| compound | symmetry | functional | mean distance d_avg of the 6 nearest atoms from the Ge site [Å] |
|---|---|---|---|
| Ge6S2Se3Te | P2/m | r²SCAN | 2.805 |